Simulation summary

* CdHgZn2Te4 in Pm, +1.2% biaxial strain in the (001) plane: Stillinger-Weber (force field) E_strain 2.149 meV per atom, average in-plane normal stress (+ tensile, − compressive) 0.910 GPa
* ZnIn2Te4 in P-42m: r2SCAN powder SHG coefficient 84.7 pm/V, maximum SHG coefficient d for parallel pump and harmonic polarizations 116 pm/V, Miller coefficient 0.178 pm/V
* KTl(SH)₂ in No. 87: r2SCAN energy above the ground-state hull 10 meV per atom, E_coh 2.85 eV per atom, theoretical density 4.05 g/cm3, heat of formation with spin-orbit effects included -0.577 eV per atom
* Y3SnSe6 in Cmc21, 119Sn Mössbauer spectrum: r2SCAN+rVV10 isomeric shift of Sn referred to CaSnO₃ or SnO₂ 2.52 mm/s, quadrupole splitting (QS) at the Sn site -0.40 mm/s, principal component of the electric field gradient at the tin site 4.61 ×10²¹ V/m², asymmetry parameter η of the Sn EFG tensor 0.60